compound  symmetry  functional  total spin moment [μB per formula unit]
K4Ac3PuO8  R-3m  r²SCAN+U  5.00